Computed values

We ran PBEsol+DMFT on A15 Cr3Pt and found that its electronic specific heat coefficient is 22.796 mJ/(mol K²). When BaCoGa6 in P4/mmm is calculated with PBEsol+DMFT, the electronic specific heat coefficient is 11.056 mJ/(mol K²).